Simulation summary

Compound, Space group, Case, Theory, Remark, Result, expt.
triclinic Ge3Se12SiSn4, P1, -, rVV10, -, hole effective mass m_h* harmonically averaged over directions 0.946 m0; isotropic shear modulus μ (Hill approximation) 14.07 GPa; E_Hill 35.48 GPa; maximum zone-centre vibrational frequency of the computational cell 402.9 1/cm; enthalpy of mixing ΔH_mix from the P21/c end members SnGeSe3 and SnSiSe3 0.290 meV atom⁻¹; Poisson's ratio (Voigt–Reuss–Hill average) 0.261, -
cubic Cu6FeS8Sn, F-43m, -, r2SCAN, "metallic, and in good metals electrons carry most of the heat", Pugh's ratio B/G 3.45; compressional wave velocity 5.01 km/s; speed of sound (transverse waves) 2.29 km/s; Debye-averaged speed of sound 2.58 km/s; θ_D 291 K; minimum lattice thermal conductivity 0.76 W/(m K), -
Pd6AuSn, P4/mmm, -, r2SCAN, -, electric field gradient V_zz at Sn -3.51 ×10²¹ V/m²; η_Q(Sn) 0.00, -
monoclinic Bi2O12S3, C2/c, holes, HSE06 + SOC, -, Seebeck coefficient at room temperature and a carrier concentration of 1e+18 cm⁻³ 735 μV/K; Seebeck coefficient at room temperature and a carrier concentration of 1e+19 cm⁻³ 536 μV/K; Seebeck coefficient at room temperature and a carrier concentration of 1e+20 cm⁻³ 339 μV/K; Seebeck coefficient at room temperature and a carrier concentration of 1e+21 cm⁻³ 143 μV/K, -
monoclinic HfSeTaTe3, Pm, -, rVV10, -, volume 28.3 Å³/atom, -
orthorhombic FeGd3O6, Cmc21, -, r2SCAN+U, -, "electron DOS mass m_de 12 m0; N_c at room temperature 1.1e+21 per cm³; energy distance to the next-lowest conduction band with the same spin orientation 0.00 eV; energy separation to the opposite-spin conduction band minimum 1.10 eV; hole effective mass 6.4 m0; m*_DOS,h 8.0 m0", -
L21 GaNi2Ta, -, -, r2SCAN, -, shear modulus of elasticity 51.2 GPa; elastic modulus (E) 142 GPa; Poisson ratio 0.39; ρ_calc 11.8 g/cm³; B 215 GPa; universal elastic anisotropy (A_U) 4.9, -
Sr2CuGa3, P-6m2, -, PBEsol, -, density of states N(E) averaged over approximately E_F ± 0.2 eV 0.723 states/eV per atom; isotropic shear modulus μ (Hill approximation) 24.30 GPa; E_Hill 61.94 GPa; elastic tensor component C11 97.75 GPa; elastic tensor component C12 34.32 GPa; elastic tensor component C13 34.90 GPa, -
triclinic C18H10Cl2O2S2, P-1, uniaxially strained by -1.2% along [100], r2SCAN+D3(BJ), doubtful, hole effective mass m_h* harmonically averaged over directions 8.217 m0, -
GdFeO3, Pnma, -, "r2SCAN+D3, under hydrostatic pressure", -, bulk modulus 194 GPa, "bulk modulus 182 GPa (GdFeO3-type perovskite, isothermal, from high-pressure compression)"
NaCl-type OSr, -, "strontium-site iron (FeSr), Δμ at the growth limit of lowest defect ΔH_f", r2SCAN with HSE06 band edges, -, charge-state 0 formation energy (E_F at the VB maximum) 1.69 eV; charge-state -1 formation energy (E_F at the VB maximum) 6.03 eV; charge-state -2 formation energy (E_F at the VB maximum) 10.92 eV, -
defect chalcopyrite Ga2HgSe4, -, -, LDA, -, hole effective mass m_h* harmonically averaged over directions 0.220 m0, -